compound	symmetry	system	method	remark	result
CuNaSe	Cmme	(001) in-plane biaxial strain of +1%	DD-r2SCANH	-	calculated minimum vertical band gap 3.856 eV; median optical transition energy 6.650 eV
MgBaAsF	P4/nmm	-	TM	-	formation energy -2.2 eV atom⁻¹
Au₂PbCl₈	I422	-	r2SCAN + spin-orbit coupling	-	spin splitting of the valence band 30 meV; CB spin splitting 15 meV; spin-splitting parameter α of the conduction band 0.36 eV Å
Al₂Sr₃	Cmmm	-	DFT (r2SCAN)	-	worst-axis resistivity scaling figure of merit ρ_0 × λ 38.5 ×10⁻¹⁶ Ω m²; spin polarization P of the electric current -13 %
Nb₆Ta₅Sb	Immm	-	DFT (r2SCAN)	-	density of states at the Fermi level with spin-orbit coupling 1.15 per eV per atom
Pt₉TaTi₂	P4/mmm	-	DFT (r2SCAN)	-	magnitude of m_s(Ti) with SOC 0.27 μB
LuGa11Al4P16	I-42m	-	r2SCANh	-	formation energy -0.6 eV atom⁻¹
LuNi2Si2	I4/mmm	-	hybrid DFT (HSE06)	-	DOS within ~0.2 eV of E_F 0.403 states/eV per atom
Rh₂LaB₂N	I4/mmm	-	DFT-PBEsol	-	elastic stiffness c33 349.2 GPa; elastic stiffness c44 75.80 GPa; ν_VRH 0.320; polycrystalline longitudinal sound velocity 6.269 km s⁻¹; polycrystalline shear wave velocity 3.228 km s⁻¹; elastic Debye temperature θ_D 465.8 K
NbTa₂	I4/mmm	-	DFT (r2SCAN)	metallic, and in good metals electrons carry most of the heat	carrier thermal conductivity LσT at 300 K calculated with PBEsol 48 W/m·K; B/G ratio 3.50; speed of longitudinal sound waves 4.37 km s⁻¹; transverse elastic wave velocity v_t 1.99 km s⁻¹; v_m 2.24 km s⁻¹; θ_D 254 K; minimum lattice thermal conductivity 0.68 W/m·K
Ta₂SrNa₂O₇	I4/mmm	-	hybrid DFT (HSE06)	-	calculated direct band gap 4.08 eV; calculated E_g (with SOC) 3.61 eV; calculated minimum direct band gap with spin-orbit coupling 4.01 eV
NaCaGeO₄H	P2₁	-	r2SCAN + spin-orbit coupling	-	spin splitting of the valence band 0.00 meV; CB spin splitting 0.00 meV
Cd4Hg2STe5	P3m1	-	hybrid DFT (HSE06)	-	formation energy -0.5 eV atom⁻¹
Li4PdZrO6	C2	-	hybrid DFT (HSE06)	-	calculated direct band gap 3.67 eV; calculated E_g (with SOC) 3.53 eV
FeBiCaO₄	P2₁/c	-	r2SCAN+U	-	theoretical density 5.68 g/cm3; signed distance to the hull of all other phases (positive above) 29 meV atom⁻¹
3R-MoS₂	R3m	Mo_S center, Wyck. 3a, frac. coords. 0 0 0.25	r2SCAN+rVV10 with HSE06 band edges	-	ZPL energy for hole capture by the -1 charge state 0.85 eV; relaxation energy for hole capture in charge state -1 0.13 eV; mean phonon energy of the q → q + 1 hole-capture transition with q = -1 17 meV; luminescence band maximum for radiative capture of a hole by the defect with charge -1 0.72 eV; free-to-bound emission linewidth at 300 K (hole capture in charge state -1) 0.20 eV
ZrOSe	P4/nmm	-	TASK	-	calculated minimum vertical band gap 1.379 eV
Fe₂Mn	Cmcm	-	r2SCAN + spin-orbit coupling	-	net spin magnetization 2.79 T
Cr₂PmNaO₈	I4̄m2	-	DFT (r2SCAN)	-	electron density-of-states effective mass 1.2 m_0; CB effective density of states at 300 K 3.3e+19 per cm³; energy separation between the two lowest conduction bands 0.41 eV; effective hole mass 5.2 m_0; hole DOS effective mass 6.5 m_0; effective valence band density of states (300 K) 4.2e+20 per cm³
Sn₂Rb₆S₇	P2₁2₁2₁	-	r2SCAN+rVV10	-	volume 33 Å3/atom
Ga₃MgNa₂F₁₂	P1̄	-	DFT (r2SCAN)	-	volume 13 Å3/atom
Pd₂BaS₄	P2₁/m	V_Pd center, at (0.52, 0.25, 0.01) on a 2e lattice site	r2SCAN with HSE06 band edges	further charges may be stable	Franck–Condon relaxation energy on electron trapping by the 0 charge state 0.18 eV; mean energy of the phonons coupled to electron capture by a center of charge 0 19 meV; lower-bound estimate of the Huang–Rhys parameter S for electron trapping in charge state 0 9.7; PL band width W(300 K) for electron capture by the 0 state 0.23 eV
CdNaSe	P1̄	-	r2SCAN+rVV10	-	effective mass of electrons at an angle of 28° to [11̄0] 0.34 m_0; effective mass of electrons at an angle of 18° to [111̄] 0.40 m_0; effective mass of electrons at an angle of 11° to [011] 0.64 m_0
La2AlTe	Cmcm	-	r2SCAN+rVV10	-	shear modulus 29.8 GPa; tensile modulus 75.7 GPa; Poisson's ratio σ 0.27; theoretical density 5.60 g/cm3; bulk modulus B 54.7 GPa; A^U 1.4